[r2SCAN+rVV10] C₁₀H₁₀AgClN₄O₄S (space group P2₁2₁2): mean Bader charge (Cl) = 3.29 e
[r2SCAN+U] copper chromium titanium oxide (CuCrTiO₄) (space group P2₁/m): density = 5.14 g/cm³, energy above competing phases = 49 meV/atom